Calculated properties

TaLaN3 (space group P1)
functional: r²SCAN
energy of formation: -1.36 eV/atom